Computed values

Si3GeC6 (space group Cm) was studied in PBEsol, where its lowest zone-center optical phonon frequency (negative if imaginary) equals 160.9 1/cm.
Ni3PdAg (space group C2/c, #15) was studied in PET-OMat-S (machine-learned potential), where its lowest zone-center optical phonon frequency (negative if imaginary) equals 67.22 1/cm.
Sc3Zr2TiCo6 (space group Cmmm) (+2.4% biaxial strain in the (001) plane, other dimensions held) was studied in r2SCAN (remark: doubtful), where its lowest zone-center optical phonon frequency (negative if imaginary) equals 108.6 1/cm.
Within r2SCAN, La6Cu3Ni (space group Amm2) is found to have a lowest zone-center optical phonon frequency (negative if imaginary) of -32.57 1/cm.
Within PET-OMAD-S (machine-learned potential), V4InC2As (space group P-6m2, #187) is found to have a lowest zone-center optical phonon frequency (negative if imaginary) of 82.54 1/cm.
Lu3Y2GaN6 (space group P-6m2, #187) was studied in r2SCAN, where its lowest zone-center optical phonon frequency (negative if imaginary) equals 75.21 1/cm, its mean high-frequency relative permittivity equals 6.564 and its long-wavelength refractive index n∞ averaged over polarisation directions equals 2.562.
ordered Cd0.75Zn0.25S0.75Te0.25 (space group P3m1, #156) ((0001) plane strained biaxially by -1.5%) was studied in r2SCAN, where its lowest zone-center optical phonon frequency (negative if imaginary) equals 22.58 1/cm.
IrPt3Si8 (space group Pm-3m, #221) was studied in MACE-MPA-0 (machine-learned potential), where its lowest zone-center optical phonon frequency (negative if imaginary) equals 74.87 1/cm.
WC-type NbN (space group P-6m2, #187) (+1.5% [11-20]/[1-100] shear strain) was studied in r2SCAN, where its lowest zone-center optical phonon frequency (negative if imaginary) equals 518.5 1/cm.
Within PET-OMAD-S (machine-learned potential), Li4ZnN2 (space group R-3m, #166) is found to have a lowest zone-center optical phonon frequency (negative if imaginary) of 204.9 1/cm, a lattice thermal conductivity (κxx + κyy + κzz)/3 at 300 K of 5.989 W/mK, a κL perpendicular to c at 300 K of 5.091 W/mK, a c-axis phonon thermal conductivity κph at T = 300 K of 7.784 W/mK and a direction-averaged lattice contribution to the thermal conductivity at 300 K with every element isotopically pure of 6.123 W/mK.
ordered Hg0.5Zn0.5Se (space group Pmc2_1, #26) was studied in MACE-MPA-0 (machine-learned potential), where its lowest zone-center optical phonon frequency (negative if imaginary) equals 23.85 1/cm.
MoZn2Al (space group P4/mmm, #123) (+3% [100]/[001] shear strain) was studied in HISS, where its lowest zone-center optical phonon frequency (negative if imaginary) equals 174.5 1/cm.
Within r2SCAN, 33R-SiC (space group R3m) (+0.5% biaxial strain in the (11-20) plane) is found to have a lowest zone-center optical phonon frequency (negative if imaginary) of 85.43 1/cm.
Within HISS, V5Mo (space group P-3m1, #164) (+2.4% (0001) biaxial strain, out-of-plane dimension fixed) (remark: doubtful: it relaxed to a cell whose proportions differ from the given one's by over 8%) is found to have a lowest zone-center optical phonon frequency (negative if imaginary) of 111.2 1/cm.
Within HSE06, MgHgTe2 (space group I-42d) (at 3 GPa) is found to have a lowest zone-center optical phonon frequency (negative if imaginary) of 22.27 1/cm.
SrCuAsF (space group P4/nmm) was studied in r2SCAN, where its lowest zone-center optical phonon frequency (negative if imaginary) equals 63.25 1/cm.